Calculated properties

DFT (r2SCAN) predicts that Zn13Ga2O16 (zinc gallium oxide) (space group I4/mmm) has a unit-cell volume (62 atoms) of 618.1 Å³.